| Crystal | Space group | Case | Theory | Remark | Result |
|---|---|---|---|---|---|
| high-pressure clinoenstatite (MgSiO₃) | C2/c | electrons as charge carriers | HSE06 + spin-orbit coupling | - | Seebeck coefficient at 600 K (doping 1e+18 per cm³) -471 μV/K; Seebeck coefficient at 600 K (doping 1e+19 per cm³) -276 μV/K; Seebeck coefficient at 600 K (doping 1e+20 per cm³) -108 μV/K |
| LuBiO2 | R-3m | (11-20) surface, 3.4 Å film | mTASK | - | surface electron affinity 3.15 eV |
| NbRu₅ | Cmmm | in the unit cell of NbNi₅ | r2SCAN meta-GGA | - | density of states within about 0.2 eV of the Fermi level 0.764 states/eV per atom |
| Zn₆SeSTe₄ | I222 | biaxially strained by -0.8% in the (010) plane | r²SCAN+rVV10 | - | volume 23.0 Å³ per atom |
| CdAsP | I2₁2₁2₁ | - | r²SCAN + spin-orbit coupling | The undoped crystal's own electrons and holes change the coefficient by 10 μV/K or more up to 10¹⁸ per cm³ at 900 K, and the second set's often at heavier doping and lower temperature too. Those values hang on the gap, and on giving electrons and holes the same relaxation time. r2SCAN usually makes a gap too narrow. HSE06 gives these bands a gap of 1.16 eV | undoped conductivity over relaxation time (600 K) 0.0020 ×10¹⁸ per Ω m s; undoped conductivity over relaxation time (900 K) 0.057 ×10¹⁸ per Ω m s |
| InₓGa₁₋ₓP (x = 0.5)/AlAs interface (substrate: GaAs(001)) | - | - | HSE06 + spin-orbit coupling | - | electron barrier from the first layer into the second -0.053 eV; hole barrier from the first layer into the second 0.085 eV; theoretical first layer's gap 1.940 eV; theoretical second layer's gap 1.971 eV |
| Sc4TaN5 | Immm | - | r2SCAN meta-GGA | - | daylight through a 10 nm film 80 %; width of hyperbolic range 0.40 eV; mean interband ε2 from 800 to 2500 nm 16 |
| Pt7BiSb2 | I4/mmm | - | r2SCAN meta-GGA | - | shear modulus 30.9 GPa; Young's modulus 87.5 GPa; Poisson ratio 0.42; density 16.1 g/cm³; hydrostatic bulk modulus 172 GPa; universal anisotropy index 4.8 |
| RbCoF₃ | Cmcm | - | r²SCAN+U | - | electrons per atom (filled shells, Rb 4p) 6.0; band centre from the valence band top (filled shells, Rb 4p) -8.86 eV; electrons per atom (filled shells, Co 3d) 7.1; band centre from the valence band top (filled shells, Co 3d) -2.23 eV; electrons per atom (filled shells, F 2p) 5.8; band centre from the valence band top (filled shells, F 2p) -3.62 eV |
| SrMg₂P₂O₈ | P3̄ | - | r²SCAN+D4 | - | lowest optical phonon at the zone centre (negative if imaginary) 73.47 cm⁻¹; mean electronic relative permittivity 2.360; long-wavelength refractive index (mean over directions) 1.536; birefringence (extraordinary less ordinary index) 0.003 |
| LaNb₃O₉ | C2 | - | r2SCAN meta-GGA | - | gap slope with pressure -42.8 meV/GPa; theoretical gap slope with log volume 6.80 eV; hydrostatic bulk modulus 159 GPa |
| defect zinc-blende Si₃P₄ | - | C-on-P substitution (C_P), under the most favorable growth conditions for the defect | r²SCAN with HSE06 band edges | - | formation energy with Fermi level in mid gap 2.08 eV |
| Y₆C₂AsS₃ | C2/m | - | r2SCAN meta-GGA | - | field gradient Vzz (C) -0.34 ×10²¹ V/m²; field gradient's asymmetry (C) 0.81; field gradient Vzz (As) 1.54 ×10²¹ V/m²; field gradient's asymmetry (As) 0.37; quadrupole coupling size (As) 11.6 MHz; highest NQR line (As) 5.93 MHz |
| LiAsF₆·3H₂O | P6₃mc | - | r²SCAN and r²SCAN+rVV10 | signs depend on the cell's orientation | electrons' part of the Pockels coefficient (r33) 0.53 pm/V; electrons' part of the Pockels coefficient (r13) 0.17 pm/V; electrons' part of the Pockels coefficient (r51) 0.18 pm/V |
| C₂₁H₁₅FO₂ | P2₁ | - | r²SCAN+rVV10 shifted to the HSE06 gap | - | refractive index at long wavelengths 1.80; electronic permittivity 3.24; refractive index at 589 nm 1.85; birefringence at long wavelengths 0.138; birefringence at 589 nm 0.161; Abbe number 19 |
| Ca₄GeN₄ | P1̄ | - | r2SCAN meta-GGA | - | field gradient Vzz (Ge) -2.90 ×10²¹ V/m²; field gradient's asymmetry (Ge) 0.58; quadrupole coupling size (Ge) 13.7 MHz; highest NQR line (Ge) 2.22 MHz |
| Tm₂NiAs₂ | P6₃/mmc | - | HSE06 hybrid DFT | - | undoped Seebeck coefficient (300 K) -12 μV/K; undoped Seebeck coefficient (600 K) -22 μV/K; undoped Seebeck coefficient (900 K) -27 μV/K |
| LiHo3Ge2O8F2 | C2/c | - | HSE06 hybrid DFT | 4f levels left out | theoretical band gap 6.18 eV |
| PtRuO₄ | Cmmm | - | r2SCAN meta-GGA | - | absorption of a small sphere in water (400 to 700 nm) 11 μm²/μm³; absorption of a small sphere in water (700 to 1350 nm) 4.4 μm²/μm³ |
| Si₁₋ₓGeₓ (x = 0.1875)/Si₁₋ₓSnₓ (x = 0.0625) interface (substrate: Si(001)) | - | - | HSE06 + spin-orbit coupling | - | electron barrier from the first layer into the second -0.0757 eV; hole barrier from the first layer into the second -0.0591 eV; theoretical first layer's gap 0.980 eV; theoretical second layer's gap 0.846 eV |
| Hg₂ZnSe₂Te | I4̄m2 | - | GGA-PBEsol | - | bulk modulus 51 GPa |
| MgP₂ | Pna2₁ | Al-on-P substitution (Al_P) | the study of a defect (r²SCAN, along one configuration coordinate) | - | width of the defect's emission band at half its height, at 300 K 0.32 eV; defect's Huang-Rhys factor 10.8 |
| Cd(C2H6OS)2(SCN)2 | P-1 | holes | r²SCAN + spin-orbit coupling | - | Seebeck coefficient at 600 K (doping 1e+18 per cm³) 783 μV/K; Seebeck coefficient at 600 K (doping 1e+19 per cm³) 584 μV/K; Seebeck coefficient at 600 K (doping 1e+20 per cm³) 386 μV/K; Seebeck coefficient at 600 K (doping 1e+21 per cm³) 189 μV/K |
| FeSnF4 | P-1 | - | r²SCAN+U | - | electron mass (at 4° from c) 0.50 m_e; electron mass (at 26° from [110]) 0.75 m_e; electron mass (at 13° from [1−10]) 0.79 m_e |